Calculated properties

- Bi2Se3 (C2/m): r2SCAN with spin–orbit coupling (remark: The undoped crystal's own electrons and holes change the coefficient by 10 μV/K or more up to 10¹⁹ per cm³ at 600 K and up to 10²⁰ at 900 K, and the second set's often at heavier doping and lower temperature too. Those values, of which some even have their sign reversed, hang on the gap, and on giving electrons and holes the same relaxation time. r2SCAN usually makes a gap too narrow. HSE06 gives these bands a gap of 0.57 eV) undoped Seebeck coefficient along the third-best conducting direction at 300 K 44 μV K⁻¹, undoped Seebeck coefficient along the third-best conducting direction at 600 K 117 μV K⁻¹, undoped Seebeck coefficient along the third-best conducting direction at 900 K 96 μV K⁻¹
- tetradymite (Bi2STe2), N_S center, at the allowed chemical potentials that minimize its formation energy: r2SCAN+rVV10 with HSE06 band edges midgap formation energy 3.31 eV